First-principles data

1. AsBa2CoO6 (R-3m, No. 166): r²SCAN (remark: the magnetic order is undecided) magnetic moment per formula unit 0.45 μB
2. As2H2O6Zr (P-3m1, No. 164): r²SCAN+D4 magnetic moment per formula unit 0.00 μB
3. Hf2Fe2Si2C (C2/m): r²SCAN magnetic moment per formula unit 0.00 μB
4. InLaNiO6Ru (P4/nmm, No. 129): r²SCAN+U (remark: the magnetic order is undecided) magnetic moment per formula unit 0.00 μB
5. Fe5Ga4Mn (P4/mmm, No. 123): GGA-PBEsol (remark: another spin order may be lower) magnetic moment per formula unit 4.31 μB
6. NiV (Pm-3m, No. 221): PBEsol+SOC (remark: another spin order may be lower) magnetic moment per formula unit 1.15 μB
7. O6Pb2RuZr (P4/mmm, No. 123): PW91 (remark: another spin order may be lower) magnetic moment per formula unit 1.48 μB
8. BaCu8Sc (R3m, No. 160): r²SCAN magnetic moment per formula unit 0.00 μB
9. Au4CrMg3 (I4/mmm, No. 139): GGA-PBEsol (remark: not the ground state) magnetic moment per formula unit 3.90 μB
10. CoGe2Pt (Pmn21, No. 31): r²SCAN magnetic moment per formula unit 0.00 μB
11. BrCa2MnO3 (P4/nmm, No. 129): HSE06+D3(BJ) (remark: not the ground state) magnetic moment per formula unit 4.00 μB
12. Al3C3Sc (P63/mmc, No. 194): r²SCAN+rVV10 magnetic moment per formula unit 0.00 μB